Calculated properties

We ran r2SCAN+rVV10 on monoclinic C5H4ClGeNOS [P21/c, No. 14] and found that its calculated bandgap energy is 3.0 eV.
We ran DFT (PBEsol) on orthorhombic ordered Hf2CrZn0.5Cd0.5 [Pmmm, No. 47] (superlattice period 1 + 1) and found that its ΔH_f is 0.0 eV per atom.
When the N_i defect in a-La–O (40 at.% La and 60 at.% O) (average over sites) is calculated with hybrid DFT (HSE06) (remark: this method missed its lab check; a learned potential made the glass; only 2 of 5 sites gave a value), the vertical charge transition level above the VBM, charge +1 to 0 is 3.88 eV and the vertical trap depth below the conduction band edge for q = +1 → 0 is 0.81 eV.
When the Ta_Nb defect in A15 niobium-germanium (1/24 substitution) is calculated with PBEsol+SOC, the electronic DOS in a window of about ±0.4 eV centered on the Fermi energy is 1.104 states/eV per atom.
When piemontite (Ca2MnAl2Si3O12(OH)) is calculated with hybrid DFT (HSE06), the calculated smallest direct gap is 3.49 eV.
We ran DFT (r2SCAN) on CrMn6SnN2 [P4/mmm] and found that its perceptual lightness L* is 76, its a* coordinate in CIELAB color space is -1, its CIELAB b* is 5 and its C* is 5.
We ran DFT (r2SCAN) on tetragonal TaNi4Al5 [P4/mmm, No. 123] and found that its 450 nm reflectance is 47 %, its 550 nm reflectance is 50 %, its 633 nm reflectance is 56 % and its 650 nm reflectance is 56 %.
We ran PET-OMat-S (machine-learned potential) on tetragonal CaLaYZn [I4/mmm, No. 139] and found that its minimum optical phonon frequency ω_min at the Γ point (imaginary modes negative) is 57.72 cm-1.
We ran r2SCAN+rVV10 on Fm-3m CaSe(100) on Pnma Sb2Se3(100) and found that its separation work is 0.261 J/m², its minimum atom–atom distance between film and substrate is 3.13 Å and its interfacial dipole shift is -0.127 eV.
When SnO/WSi2N4 bilayer is calculated with r2SCAN+rVV10 with HSE06 band edges, the conduction-band offset (SnO minus WSi2N4) is 0.858 eV.
We ran r2SCAN+U on tetragonal CoPtSnO6 [P42nm, No. 102] and found that its mean atomic volume is 11 A^3/atom.
When hexagonal RbCdP [P63/mmc, No. 194] (in the KCdP lattice) is calculated with PET-OMat-S (machine-learned potential), the minimum optical phonon frequency ω_min at the Γ point (imaginary modes negative) is 50.74 cm-1.
When the (100) facet of cubic ordered Hf0.75Ti0.25C [Pm-3m, No. 221] is calculated with RPBE (remark: on the HfC side of (100), next to C and Hf), the dissociative adsorption barrier of gas-phase N2 (RPBE) is 2.29 eV.
We ran r2SCAN+SOC on orthorhombic MnSc3N4 [Cmmm, No. 65] and found that its magnetocrystalline anisotropy coefficient is 0.20 MJ/m³ and its MCA energy is 0.11 meV per magnetic atom.
When stannite copper cadmium tin sulfide (uniaxial [100] strain of +3.6%) is calculated with DFT (LDA), the minimum optical phonon frequency ω_min at the Γ point (imaginary modes negative) is 57.80 cm-1.
When tetragonal TiSn2 [I4/mcm, No. 140] is calculated with DFT (r2SCAN), the magnetization M is 0.0 μ_B/atom.